{"compound": "Fe3C2", "space_group": "I4/mmm", "method": "GGA-PBE", "cell volume V (10 atoms) [Å³]": 91.67, "volume per atom [Å³]": 9.167}
{"compound": "Ba2SSe", "space_group": "R-3m", "method": "MS0", "cell volume V (hexagonal axes, 12 atoms) [Å³]": 419.6, "volume per atom [Å³]": 34.96}
{"compound": "MgBePo₂", "space_group": "P4̄m2, #115", "method": "PET-MAD-S 1.6 (machine-learned potential)", "cell volume V [Å³]": 122.5, "number of atoms in the cell": 4}
{"compound": "CIN", "space_group": "Pmmn, #59", "method": "rVV10", "remark": "doubtful: it relaxed to a cell whose proportions differ from the given one's by over 8%", "cell volume V (6 atoms) [Å³]": 152.1, "volume per atom [Å³]": 25.35}
{"compound": "CaMgGe₂Si₂", "space_group": "R3m, #160", "method": "GGA-PBEsol", "cell volume V (hexagonal axes, Z = 3) [Å³]": 377.4}
{"compound": "Ti₇RuRh₅Hg₂", "space_group": "I4mm, #107", "method": "r2SCAN meta-GGA", "cell volume V [Å³]": 472.2, "number of formula units Z": 2, "volume per atom [Å³]": 15.74}
{"compound": "Ba₂CrCl₆", "space_group": "P1̄, #2", "method": "r²SCAN+rVV10", "cell volume V (9 atoms) [Å³]": 246.5}
{"compound": "Ca₂PtIn", "space_group": "P4/mmm, #123", "method": "PET-MAD-S 1.6 (machine-learned potential)", "cell volume V [Å³]": 97.16, "number of atoms in the cell": 4, "volume per atom [Å³]": 24.29}